First-principles data

[r²SCAN] Ga4 Ir3 Y2 Zn1 (space group P4̄m2): absorption cross section per unit volume of a small sphere in water from 400 to 700 nm = 20 μm²/μm³, absorption cross section per unit volume of a small sphere in water from 700 to 1350 nm = 4.9 μm²/μm³
[r²SCAN] Ag1 Al5 Sc6 (space group Cmmm): absorption cross section per unit volume of a small sphere in water from 400 to 700 nm = 16 μm²/μm³, absorption cross section per unit volume of a small sphere in water from 700 to 1350 nm = 3.7 μm²/μm³
[r²SCAN] Ag (space group R3̄m): absorption cross section per unit volume of a small sphere in water from 400 to 700 nm = 56 μm²/μm³, absorption cross section per unit volume of a small sphere in water from 700 to 1350 nm = 0.71 μm²/μm³
[r²SCAN] Sr2RhCu3Ga4 (space group P-4m2): absorption cross section per unit volume of a small sphere in water from 400 to 700 nm = 26 μm²/μm³, absorption cross section per unit volume of a small sphere in water from 700 to 1350 nm = 4.1 μm²/μm³
[r²SCAN] Co1 Hf1 Pt1 Zn1 (space group F4̄3m): absorption cross section per unit volume of a small sphere in water from 400 to 700 nm = 14 μm²/μm³, absorption cross section per unit volume of a small sphere in water from 700 to 1350 nm = 5.6 μm²/μm³
[r²SCAN] BaRu4Ge4 (space group I4/m): absorption cross section per unit volume of a small sphere in water from 400 to 700 nm = 14 μm²/μm³, absorption cross section per unit volume of a small sphere in water from 700 to 1350 nm = 4.6 μm²/μm³
[r²SCAN] Sc2InSe4 (space group Cmcm): absorption cross section per unit volume of a small sphere in water from 400 to 700 nm = 7.4 μm²/μm³, absorption cross section per unit volume of a small sphere in water from 700 to 1350 nm = 3.2 μm²/μm³
[r²SCAN] Ca3 Ga4 Mg7 (space group C2/m): absorption cross section per unit volume of a small sphere in water from 400 to 700 nm = 17 μm²/μm³, absorption cross section per unit volume of a small sphere in water from 700 to 1350 nm = 4.3 μm²/μm³
[r²SCAN] C2 Fr2 K1 O6 (space group C2/m): absorption cross section per unit volume of a small sphere in water from 400 to 700 nm = 1.9 μm²/μm³, absorption cross section per unit volume of a small sphere in water from 700 to 1350 nm = 3.4 μm²/μm³
[r²SCAN] La2 Mg1 Rh2 (space group P4/mbm): absorption cross section per unit volume of a small sphere in water from 400 to 700 nm = 15 μm²/μm³, absorption cross section per unit volume of a small sphere in water from 700 to 1350 nm = 4.0 μm²/μm³
[r²SCAN] Zr12InAl3 (space group P4/mmm): absorption cross section per unit volume of a small sphere in water from 400 to 700 nm = 14 μm²/μm³, absorption cross section per unit volume of a small sphere in water from 700 to 1350 nm = 4.3 μm²/μm³
[r²SCAN] In1 N1 Ni3 (space group Pm3̄m): absorption cross section per unit volume of a small sphere in water from 400 to 700 nm = 13 μm²/μm³, absorption cross section per unit volume of a small sphere in water from 700 to 1350 nm = 7.7 μm²/μm³
[r²SCAN] Al4 Ca3 Cu4 (space group I4̄3m): absorption cross section per unit volume of a small sphere in water from 400 to 700 nm = 21 μm²/μm³, absorption cross section per unit volume of a small sphere in water from 700 to 1350 nm = 4.5 μm²/μm³
[r²SCAN] RbNbNiS3 (space group P21/m): absorption cross section per unit volume of a small sphere in water from 400 to 700 nm = 9.9 μm²/μm³, absorption cross section per unit volume of a small sphere in water from 700 to 1350 nm = 4.5 μm²/μm³
[r2SCAN+rVV10] La6SbSe5 (space group C2/m): absorption cross section per unit volume of a small sphere in water from 400 to 700 nm = 18 μm²/μm³, absorption cross section per unit volume of a small sphere in water from 700 to 1350 nm = 27 μm²/μm³
[r²SCAN] Pd2Pt9In (space group P4/mmm): absorption cross section per unit volume of a small sphere in water from 400 to 700 nm = 14 μm²/μm³, absorption cross section per unit volume of a small sphere in water from 700 to 1350 nm = 2.4 μm²/μm³
[r²SCAN] Ru1 Sr1 Zn3 (space group C2/m): absorption cross section per unit volume of a small sphere in water from 400 to 700 nm = 18 μm²/μm³, absorption cross section per unit volume of a small sphere in water from 700 to 1350 nm = 5.8 μm²/μm³
[r²SCAN] CaRhB4 (space group Cmmm): absorption cross section per unit volume of a small sphere in water from 400 to 700 nm = 11 μm²/μm³, absorption cross section per unit volume of a small sphere in water from 700 to 1350 nm = 4.1 μm²/μm³
[r²SCAN] MgAu2 (space group Cmcm): absorption cross section per unit volume of a small sphere in water from 400 to 700 nm = 23 μm²/μm³, absorption cross section per unit volume of a small sphere in water from 700 to 1350 nm = 2.6 μm²/μm³
[r²SCAN] LaNiBN (space group P4/nmm): absorption cross section per unit volume of a small sphere in water from 400 to 700 nm = 18 μm²/μm³, absorption cross section per unit volume of a small sphere in water from 700 to 1350 nm = 15 μm²/μm³
[r²SCAN] Y2Pd3AuSi4 (space group P-4m2): absorption cross section per unit volume of a small sphere in water from 400 to 700 nm = 22 μm²/μm³, absorption cross section per unit volume of a small sphere in water from 700 to 1350 nm = 6.4 μm²/μm³
[r²SCAN] Pd6 Pt1 Zr1 (space group P4/mmm): absorption cross section per unit volume of a small sphere in water from 400 to 700 nm = 11 μm²/μm³, absorption cross section per unit volume of a small sphere in water from 700 to 1350 nm = 4.8 μm²/μm³
[r²SCAN] Fe3 Ge1 Ta2 (space group P6₃/mmc): absorption cross section per unit volume of a small sphere in water from 400 to 700 nm = 13 μm²/μm³, absorption cross section per unit volume of a small sphere in water from 700 to 1350 nm = 4.1 μm²/μm³
[r²SCAN] As2 Ca1 Ni4 (space group P4₂/mnm): absorption cross section per unit volume of a small sphere in water from 400 to 700 nm = 23 μm²/μm³, absorption cross section per unit volume of a small sphere in water from 700 to 1350 nm = 6.4 μm²/μm³